r2SCAN+D3(BJ) gives AsSbS3 in C2/m a mean interatomic distance between arsenic and its 3 nearest neighbouring atoms of 2.338 Å.